First-principles data

compound & symmetry & theory & remark & volume [Å³ per atom] \\
\hline
Cu$_{2}$LaBaAs$_{2}$ & No. 164 & PBEsol & - & 22.4 \\
OsLuSi$_{3}$ & No. 107 & optPBE-vdW & - & 17.3 \\
Mo$_{3}$MnS$_{8}$ & No. 166 & r2SCAN+rVV10 & - & 18.4 \\
AlAu$_{3}$ & No. 44 & EAM (force field) & doubtful: it relaxed to a cell whose proportions differ from the given one's by over 8% & 17.1 \\
VGaO$_{3}$ & No. 194 & HSE06 & - & 10.3 \\
Zn$_{2}$AuNi$_{6}$ & No. 12 & r²SCAN & - & 11.8 \\
W$_{2}$V$_{5}$Ta & No. 139 & LDA & - & 13.8 \\
Pt$_{8}$Mn & No. 139 & HSE06 & doubtful & 15.1 \\